Simulation summary

[PBEsol] BaRu3O6 (R3m) (remark: doubtful: the cell's symmetry or starting geometry may have kept it from a lower structure): conventional cell volume (hexagonal axes, 30 atoms) = 511.9 Å³